{"formula": "tetragonal Co3Ni5", "sg": "P4/mmm, tetragonal", "xc": "DFT-r2SCAN", "conventional cell volume (Z = 1) [Å³]": 84.57}
{"formula": "trigonal metaboric acid", "sg": "P31, trigonal", "xc": "DFT-r2SCAN", "conventional cell volume [Å³]": 80.52, "number of atoms in the cell": 12}
{"formula": "tetragonal Li5CuS3", "sg": "I-4m2, tetragonal", "xc": "DFT-HSE06", "conventional cell volume (Z = 2) [Å³]": 268.2}
{"formula": "orthorhombic NbPtSi", "sg": "Pnma, orthorhombic", "xc": "DFT-PBEsol", "conventional cell volume [Å³]": 179.6, "number of atoms in the cell": 12}
{"formula": "tetragonal HfSn3O8", "sg": "P-42m, tetragonal", "xc": "revPBE", "conventional cell volume (12 atoms) [Å³]": 145.7}
{"formula": "LaS", "sg": "Immm", "xc": "DFT-PBEsol", "conventional cell volume [Å³]": 97.71, "number of atoms in the cell": 4}
{"formula": "trigonal AlBN2", "sg": "P3m1, trigonal", "xc": "vdW-DF3-opt2", "conventional cell volume (Z = 1) [Å³]": 33.30}
{"formula": "rhombohedral Tl2Ga2Se3Te", "sg": "R3m, rhombohedral", "xc": "PET-OMat-S+D3(BJ) (machine-learned potential)", "conventional cell volume (hexagonal axes) [Å³]": 692.3, "number of formula units Z": 3}